Computed values

Within DFT (r2SCAN), the (01-12) surface of ZrFe6Ge4 (R-3m) (ending in Ge over 2 Fe) is found to have a surface energy γ of 1.4 J/m².

Within r2SCAN+rVV10, the (132) surface plane of ZnBe$_{2}$Te$_{3}$ (Imm2, orthorhombic) is found to have a surface energy γ of 0.5 J/m².

The (211) surface plane of Zr$_{4}$MnCu (I422, tetragonal) was studied in DFT (r2SCAN), where its surface energy γ equals 1.6 J/m².

The (20$\bar{1}$) surface plane of CaSb$_{3}$S$_{3}$Br$_{5}$ (Pm, monoclinic) was studied in r2SCAN+rVV10, where its surface energy γ equals 0.2 J/m².

The (110) surface of UAs (Pm-3m) (9.8 Å film) was studied in MACE-MPA-0 (machine-learned potential), where its surface energy γ equals 0.9 J/m².

Within DFT (r2SCAN), the (100) surface of LaIr2 (Fd-3m) (ending in half a plane of Ir over La) is found to have a surface energy γ of 1.8 J/m².

The (001) surface plane of NaMoF$_{6}$ (Fm$\bar{3}$m, cubic) (thickness t = 8.4 Å) was studied in DFT (r2SCAN), where its surface energy γ equals 0.0 J/m².

The (10$\bar{1}$0) surface plane of ordered LaPd$_{2}$In$_{0.5}$Al$_{0.5}$ (P$\bar{3}$m1, trigonal) (thickness t = 11.7 Å) was studied in DFT (r2SCAN), where its surface energy γ equals 1.4 J/m².

Within DFT (r2SCAN), the (100) surface plane of Sc$_{2}$PtCuGa$_{4}$ (Amm2, orthorhombic) (a half layer of ScCu termination above Ga) is found to have a surface energy γ of 1.7 J/m².

Within DFT (r2SCAN), the (11$\bar{2}$0) surface plane of Zr$_{6}$PtSb$_{2}$ (P$\bar{6}$2m, hexagonal) is found to have a surface energy γ of 1.6 J/m².

The (10$\bar{1}$0) surface plane of Y$_{3}$PdAl$_{3}$Si$_{2}$ (P$\bar{6}$2m, hexagonal) (thickness t = 11.8 Å) was studied in PET-OMat-S (machine-learned potential), where its surface energy γ equals 1.2 J/m².

The (110) surface plane of Mg$_{2}$TaN$_{3}$ (C2/c, monoclinic) (thickness t = 14.9 Å) was studied in SevenNet-0 (machine-learned potential), where its surface energy γ equals 1.3 J/m².

The (001) surface plane of Mn$_{2}$Co$_{3}$Si (Cmmm, orthorhombic) was studied in DFT (r2SCAN), where its surface energy γ equals 2.4 J/m².

The (310) surface plane of Ba$_{4}$Bi$_{3}$ (I$\bar{4}$3d, cubic) was studied in r2SCAN+rVV10, where its surface energy γ equals 0.6 J/m².

The (01$\bar{1}$2) surface plane of Ba$_{3}$Ga$_{2}$ZrO$_{8}$ (P$\bar{3}$m1, trigonal) (O (out of BaO$_{2}$) termination above BaO and Ga) was studied in DFT (r2SCAN), where its surface energy γ equals 0.9 J/m².

The (210) surface plane of CsCl-type nickel beryllide (without spin polarization) was studied in DFT (r2SCAN), where its surface energy γ equals 2.8 J/m².

Within hybrid DFT (HSE06), the (110) surface plane of ordered Sr$_{0.5}$Ca$_{0.5}$O (P4/mmm, tetragonal) (thickness t = 17.4 Å) is found to have a surface energy γ of 0.5 J/m².

Within DFT (r2SCAN), the (131) surface plane of Ti$_{4}$SiN$_{2}$ (Cmcm, orthorhombic) is found to have a surface energy γ of 2.0 J/m².

The (001) surface plane of ZnBiSb (P4$_{1}$2$_{1}$2, tetragonal) was studied in r2SCAN+rVV10, where its surface energy γ equals 0.3 J/m².

The (001) surface plane of sodium heptafluoroniobate (C2/c, monoclinic) was studied in DFT (r2SCAN), where its surface energy γ equals 0.2 J/m².

Within r2SCAN+rVV10, the (011) surface plane of Zn$_{3}$Sn$_{2}$P$_{4}$Te (F222, orthorhombic) is found to have a surface energy γ of 0.8 J/m².

The (100) surface plane of SrMgSi (Pnma, orthorhombic) (thickness t = 7.7 Å) was studied in DFT (PBEsol), where its surface energy γ equals 1.1 J/m².

Within DFT (r2SCAN), the (114) surface plane of SrB$_{2}$C$_{2}$ (I4/mcm, tetragonal) is found to have a surface energy γ of 1.5 J/m².

Within DFT (r2SCAN), the (113) surface plane of Ho$_{2}$ZnSb$_{4}$ (P$\bar{4}$m2, tetragonal) is found to have a surface energy γ of 0.7 J/m².